We ran vdW-DF3-opt2 on D8m V5Si3 and found that its total magnetic moment per formula unit is 0.00 μ_B.
When Rb2LiTbCl6 [I4/m] is calculated with r²SCAN (remark: 4f moments left out), the total magnetic moment per formula unit is 0.00 μ_B.
When NiO [Fm-3m] is calculated with r2SCANh, the total magnetic moment per formula unit is 0.00 μ_B.
When AlPd14Si [P4/mmm] is calculated with r²SCAN, the total magnetic moment per formula unit is 0.00 μ_B.
When BeLi6Si2 [P3m1] is calculated with GGA-PBE, the total magnetic moment per formula unit is 0.00 μ_B.
When CuRbF6 [R-3] is calculated with r²SCAN, the total magnetic moment per formula unit is 0.00 μ_B.
When KMgFeP2O8 [P21/c] is calculated with r2SCAN+U, the total magnetic moment per formula unit is 0.00 μ_B.
When RuMnRbCl6 [P312] is calculated with r2SCAN+U+rVV10, the total magnetic moment per formula unit is 4.00 μ_B.
When VWO5 [I4mm] is calculated with GGA-PBEsol, the total magnetic moment per formula unit is 0.00 μ_B.
When SnTi2CaO6 [Pmc21] is calculated with HSE06, the total magnetic moment per formula unit is 0.00 μ_B.
When Ta6O5N2 [I4/mmm] is calculated with r²SCAN, the total magnetic moment per formula unit is 0.00 μ_B.
We ran r2SCAN+rVV10 on PdCs2S2 [Immm] and found that its total magnetic moment per formula unit is 0.00 μ_B.